r²SCAN+rVV10 shifted to the HSE06 gap run on Cs2Cu2ThTe4 (C2/m) finished: refractive index n (λ → ∞) = 2.69, electronic dielectric constant = 7.22, refractive index at 589 nm = 3.11, static electronic birefringence = 0.291, birefringence at 589 nm = 0.611, direct absorption onset at α = 1 μm⁻¹ = 1.58 eV
r²SCAN+rVV10 shifted to the HSE06 gap run on silver hexachlororhenate (R-3) finished: refractive index n (λ → ∞) = 2.13, electronic dielectric constant = 4.53, refractive index at 589 nm = 2.25, static electronic birefringence = 0.066, birefringence at 589 nm = 0.092, direct absorption onset at α = 1 μm⁻¹ = 2.78 eV
r²SCAN+U shifted to the HSE06 gap run on Li5CrBr8 (Cmmm) finished: refractive index n (λ → ∞) = 1.90, electronic dielectric constant = 3.59, refractive index at 589 nm = 1.96, static electronic birefringence = 0.012, birefringence at 589 nm = 0.015, Abbe number (νd) = 16
r²SCAN+rVV10 shifted to the HSE06 gap run on AlH4 (P-31m) finished: refractive index n (λ → ∞) = 1.61, electronic dielectric constant = 2.59, refractive index at 589 nm = 1.64, static electronic birefringence = 0.127, birefringence at 589 nm = 0.144, Abbe number (νd) = 29
r²SCAN shifted to the HSE06 gap run on KBa2ReO6 (P21/c) finished: refractive index n (λ → ∞) = 2.08, electronic dielectric constant = 4.34, refractive index at 589 nm = 2.17, static electronic birefringence = 0.020, birefringence at 589 nm = 0.023, Abbe number (νd) = 16
r²SCAN shifted to the HSE06 gap run on RbSr(BH4)3 (Pna21) finished: refractive index n (λ → ∞) = 1.58, electronic dielectric constant = 2.49, refractive index at 589 nm = 1.59, static electronic birefringence = 0.002, birefringence at 589 nm = 0.002, Abbe number (νd) = 48
r²SCAN+U shifted to the HSE06 gap run on Ca2Ni3O8 (C2/m) finished: refractive index n (λ → ∞) = 2.51, electronic dielectric constant = 6.31, refractive index at 589 nm = 2.76, static electronic birefringence = 0.280, birefringence at 589 nm = 0.364, direct absorption onset at α = 1 μm⁻¹ = 2.71 eV
r²SCAN+rVV10 shifted to the HSE06 gap run on KTlAg2Cl6 (R3) finished: refractive index n (λ → ∞) = 1.96, electronic dielectric constant = 3.85, refractive index at 589 nm = 2.15, static electronic birefringence = 0.009, birefringence at 589 nm = 0.012, direct absorption onset at α = 1 μm⁻¹ = 2.14 eV
r²SCAN+rVV10 shifted to the HSE06 gap run on CsAuSe (Cmcm) finished: refractive index n (λ → ∞) = 2.20, electronic dielectric constant = 4.83, refractive index at 589 nm = 2.32, static electronic birefringence = 0.374, birefringence at 589 nm = 0.460, Abbe number (νd) = 12
r²SCAN+U shifted to the HSE06 gap run on La2CuFeO6 (C2/m) finished: refractive index n (λ → ∞) = 2.82, electronic dielectric constant = 7.97, refractive index at 589 nm = 4.28, static electronic birefringence = 0.099, birefringence at 589 nm = 0.820, direct absorption onset at α = 1 μm⁻¹ = 1.90 eV
r²SCAN shifted to the HSE06 gap run on KLi6SbO6 (R-3m) finished: refractive index n (λ → ∞) = 1.71, electronic dielectric constant = 2.91, refractive index at 589 nm = 1.73, static electronic birefringence = 0.025, birefringence at 589 nm = 0.026, Abbe number (νd) = 50
r²SCAN+rVV10 shifted to the HSE06 gap run on C18H10F4 (P-1) finished: refractive index n (λ → ∞) = 1.84, electronic dielectric constant = 3.39, refractive index at 589 nm = 1.92, static electronic birefringence = 0.553, birefringence at 589 nm = 0.669, Abbe number (νd) = 14